Computed values

According to r²SCAN, Lu3MoO (R-3c) has a unit-cell volume (hexagonal axes, 30 atoms) of 575.8 Å³.